Simulation summary

monoclinic Se₃SiSn (P2₁/c, monoclinic), interstitial silicon, in the growth that favours it most by r2SCAN+rVV10 with HSE06 band edges (remark: further charges may be stable) → defect formation energy ΔH_D,q (q = +2, E_F = E_V) 0.15 eV, defect formation energy ΔH_D,q (q = +1, E_F = E_V) 1.23 eV, defect formation energy ΔH_D,q (q = 0, E_F = E_V) 1.89 eV
monoclinic CeKLiS₃ (P2₁/m, monoclinic) by r2SCAN+rVV10 → bulk modulus B 30 GPa
Cu on AlGaN2(0001) by r2SCAN with HSE06 band edges (remark: this method failed its lab check) → Schottky barrier height for electrons 1.26 eV, Schottky barrier height for holes 2.92 eV
(001)-oriented orthorhombic AlPd₂ surface (Pnma, orthorhombic), 15.6 Å film by DFT (r2SCAN) → electronic DOS in a window of about ±0.2 eV centered on the Fermi energy 0.384 states/eV per atom